[r2SCAN] tetragonal Li₄TiSe₄ in I-42m: average Bader volume of Li = 4.0 Å^3, average Bader volume of Ti = 10.8 Å^3, average Bader volume of Se = 46.2 Å^3
[HSE06+BSE] trigonal HgB₂C₈N₈ in P-3m1: electron–hole binding energy of the lowest direct excitonic state = 1.963 eV, refractive index at 589 nm including excitonic effects = 1.652